Simulation summary

When CsZn2BO3Cl2 [R32, No. 155] ((0001) in-plane biaxial strain of -1%) is calculated with SevenNet-0 (machine-learned potential), the lowest optical phonon at the zone centre (negative if imaginary) is 31.25 cm⁻¹.

We ran DFT-HSE06 on C16H12O2S [P-1] and found that its calculated band gap is 3.45 eV.

We ran DFT-r2SCAN on Cr2SeS2 [Immm] and found that its field gradient Vzz (S) is -1.62 ×10²¹ V/m², its field gradient's asymmetry (S) is 0.75, its quadrupole coupling size (S) is 2.71 MHz and its highest NQR line (S) is 1.48 MHz.

When a neutral vacancy on the Zr sublattice (VZr) in zirconium titanium copper silicide (ZrTiCu2Si4) [P4mm, No. 99] (cell size N_atoms = 32) is calculated with DFT-r2SCAN, the density of states within about 0.4 eV of the Fermi level is 0.389 states/eV per atom.